Computed values

According to PBEsol+DMFT, CrBr2 (chromous bromide) [C2/m, No. 12] has a largest screened d-shell local moment in the paramagnetic phase of 4.001 μB and an instantaneous d-shell moment (maximum over sites) of 4.059 μB. According to DFT (LDA), Al4Rh3W [Pmmm, No. 47] has a near-Fermi-level density of states (DOS, window half-width ≈ 0.2 eV) of 0.359 states/eV per atom.